- NaLiTl2S4 [I-4m2]: r²SCAN E_f -0.66 eV per atom
- TlCa6Cl13 [R-3]: r²SCAN E_f -2.51 eV per atom
- K2Mg5Pb3 [I4/mmm]: r²SCAN E_f -0.23 eV per atom
- SZr₂ [P6₃/mmc]: r2SCAN+rVV10 E_f -1.18 eV per atom